With r²SCAN, we obtain for PtCu<sub>2</sub>Zn<sub>8</sub> [Imm2] an ε″ (interband, 0.5 eV) of 140, an ε″ (interband, 0.75 eV) of 61, an ε″ (interband, 1 eV) of 33, an ε″ (interband, 1.25 eV) of 20, an ε″ (interband, 1.5 eV) of 17 and an ε″ (interband, 2 eV) of 18.
Calculations on ScHfAu<sub>2</sub> [P4/mmm] with r²SCAN yield an ε″ (interband, 0.5 eV) of 67, an ε″ (interband, 0.75 eV) of 40, an ε″ (interband, 1 eV) of 17, an ε″ (interband, 1.25 eV) of 11, an ε″ (interband, 1.5 eV) of 9.9 and an ε″ (interband, 2 eV) of 8.2.
With r2SCAN+rVV10, we obtain for NiPtBi<sub>4</sub> [P2/m] an ε″ (interband, 3 eV) of 12 and an ε″ (interband, 5 eV) of 5.9.
With r²SCAN, we obtain for BaRhP [P213] an ε″ (interband, 0.5 eV) of 29, an ε″ (interband, 0.75 eV) of 25, an ε″ (interband, 1 eV) of 24, an ε″ (interband, 1.25 eV) of 20, an ε″ (interband, 1.5 eV) of 14 and an ε″ (interband, 2 eV) of 19.